{"formula": "hexagonal Ti₃Cr₂MoN₆", "sg": "P-6, hexagonal", "xc": "AM05", "net magnetic moment [μB/formula unit]": 0.16}
{"formula": "tetragonal VIr₄Fe₃", "sg": "I4/mmm, tetragonal", "xc": "v2-sregTM", "remark": "not the ground state", "total magnetic moment [μB per formula unit]": 7.76}
{"formula": "CaTbMg2", "sg": "Fm-3m", "xc": "PBE", "remark": "4f moments left out", "total spin moment [μB/formula unit]": 0.00}
{"formula": "VNiGa", "sg": "F-43m", "xc": "r2SCAN", "total spin moment [μB/formula unit]": 0.00}
{"formula": "LiSmTe2", "sg": "R-3m", "xc": "r2SCAN", "remark": "other calculations of this phase find no net moment", "magnetic moment [μB/formula unit]": 5.08}
{"formula": "tetragonal Rh₅Fe", "sg": "P4/mmm, tetragonal", "xc": "optB88-vdW", "remark": "not the ground state", "total spin moment [μB per formula unit]": 2.46}
{"formula": "rhombohedral Pb₃Bi₂Sn₃S₉", "sg": "R3m, rhombohedral", "xc": "r2SCAN+rVV10", "net magnetic moment [μB/formula unit]": 0.00}
{"formula": "orthorhombic Li₅AlO₄ (pentalithium aluminate)", "sg": "Pmmn, orthorhombic", "xc": "r2SCAN", "magnetic moment per formula unit [μB]": 0.00}
{"formula": "tetragonal Co₂Cu₂Al₃", "sg": "I4mm, tetragonal", "xc": "optB88-vdW", "net moment [μB/formula unit]": 0.45}
{"formula": "NbS2", "sg": "P-6m2", "xc": "r2SCAN+rVV10", "net magnetic moment [μB/formula unit]": 0.83}
{"formula": "orthorhombic Ba₂CuCrF₈", "sg": "Fmmm, orthorhombic", "xc": "PBE", "remark": "another spin order may be lower", "magnetic moment per formula unit [μB]": 4.6}
{"formula": "triclinic CoSb₂F₁₂ (cobalt(II) hexafluoroantimonate)", "sg": "P-1, triclinic", "xc": "GAM", "remark": "other calculations of this phase find no net moment", "total magnetic moment [μB per formula unit]": 3.0}
{"formula": "SmNi4Cd", "sg": "F-43m", "xc": "r2SCAN", "remark": "4f moments left out", "net magnetic moment [μB/formula unit]": 0.77}
{"formula": "BaMg6Ga2", "sg": "P4/mmm", "xc": "r2SCAN", "total magnetic moment [μB/formula unit]": 0.00}
{"formula": "tetragonal Ni₅Cu", "sg": "P4/mmm, tetragonal", "xc": "r2SCAN+rVV10", "magnetic moment per formula unit [μB]": 3.40}
{"formula": "rhombohedral KFeP₃O₉", "sg": "R3, rhombohedral", "xc": "PBE+U", "remark": "another spin order may be lower", "net magnetic moment [μB per formula unit]": 4.00}
{"formula": "rhombohedral VF₃ (vanadium trifluoride)", "sg": "R-3c, rhombohedral", "xc": "HSE06", "magnetic moment per formula unit [μB]": 0.00}
{"formula": "rhombohedral Ni₃TeO₆ (trinickel tellurate)", "sg": "R3, rhombohedral", "xc": "vdW-DF-cx", "total spin moment [μB/formula unit]": 2.0}
{"formula": "BaTa3GaN", "sg": "P4/nmm", "xc": "r2SCAN", "magnetic moment [μB/formula unit]": 0.00}
{"formula": "triclinic BiIn₁₇Al₆O₃₆", "sg": "P1, triclinic", "xc": "r2SCAN", "net magnetic moment [μB/formula unit]": 0.00}
{"formula": "rhombohedral HgTl₂O", "sg": "R-3m, rhombohedral", "xc": "HSE06+D3", "magnetic moment per formula unit [μB]": 0.00}
{"formula": "Ta3PtGa2C", "sg": "Fd-3m", "xc": "r2SCAN", "magnetic moment [μB/formula unit]": 0.00}
{"formula": "rhombohedral ZnInGaS₄", "sg": "R3m, rhombohedral", "xc": "r2SCAN+rVV10", "magnetic moment per formula unit [μB]": 0.00}
{"formula": "hexagonal MnSe₂ (manganese diselenide)", "sg": "P6₃/mmc, hexagonal", "xc": "r2SCAN+rVV10", "remark": "not the ground state", "total magnetic moment [μB per formula unit]": 3.01}
{"formula": "monoclinic Na₂WO₄ (disodium tungstate)", "sg": "C2/c, monoclinic", "xc": "PBE0", "total spin moment [μB/formula unit]": 0.00}
{"formula": "tetragonal W₂MnB₂", "sg": "P4/mbm, tetragonal", "xc": "r2SCAN", "total spin moment [μB/formula unit]": 0.00}
{"formula": "orthorhombic Y₂BiOsO₈", "sg": "Cmmm, orthorhombic", "xc": "r2SCAN", "magnetic moment [μB per formula unit]": 0.80}
{"formula": "rhombohedral HgHfO₃", "sg": "R-3c, rhombohedral", "xc": "HSE06", "total spin moment [μB per formula unit]": 0.00}
{"formula": "orthorhombic YFeScCrN₄", "sg": "Imma, orthorhombic", "xc": "r2SCAN", "remark": "the magnetic order is undecided", "magnetic moment [μB per formula unit]": 2.0}
{"formula": "tetragonal Mg₂₃ZnSb₄As₄N₈", "sg": "P4/mmm, tetragonal", "xc": "r2SCAN", "total spin moment per formula unit [μB]": 0.00}
{"formula": "Y3Bi2Te", "sg": "Immm", "xc": "r2SCAN", "total spin moment [μB/formula unit]": 0.00}
{"formula": "monoclinic ScV₂MoC₃H", "sg": "C2/m, monoclinic", "xc": "r2SCAN", "total magnetic moment per formula unit [μ_B]": 0.00}